First-principles data

| formula | symmetry | case | functional | remark | formation energy per atom [eV per atom] |
|---|---|---|---|---|---|
| VPt3S4Se4 | Pm | isolated sheet, 1 ML | vdW-DF | doubtful: it includes the strain energy of another functional's geometry | -0.33 |
| AgTi5 | P-6m2 | - | r2SCAN+SOC | - | 0.05 |
| CdHgZn2Te4 | Amm2 | Cm chemical order, 46% hetero-pairs | r2SCAN meta-GGA | - | -0.46 |
| Ti3RuCN | Imm2 | - | DFT (PBEsol) | - | -0.81 |
| Co2InAg3Ru4 | Amm2 | - | r2SCAN+rVV10 | doubtful: it includes the strain energy of another functional's geometry | 0.28 |
| hexagonal Al4SiC4 | - | - | vdW-DF-cx | - | -0.14 |
| Zr5TlB8Bi | P3m1 | - | r2SCAN+rVV10 | - | -0.87 |
| alpha-LiZnPO4 | - | - | BLYP | - | -2.20 |